Computed values

[r2SCAN with HSE06 band edges] MgSb2O4 [P42/mbc], interstitial Sb, in the growth that favours it most (remark: further charges may be stable): defect formation energy with E_F halfway between the VBM and CBM = 3.72 eV
[r2SCAN with HSE06 band edges] Cs2PtC2 [P-3m1], P on C's site, in the growth that favours it most: defect formation energy with E_F halfway between the VBM and CBM = 2.15 eV
[r2SCAN with HSE06 band edges] orthorhombic CaSc₂O₄ (calcium scandate) [Cmcm, No. 63], lithium at the calcium position, optimal growth conditions for forming the defect: defect formation energy with E_F halfway between the VBM and CBM = 0.65 eV
[r2SCAN with HSE06 band edges] AlN [F-43m], Be on Al's site, in the growth that favours it most (remark: further charges may be stable): defect formation energy with E_F halfway between the VBM and CBM = 1.74 eV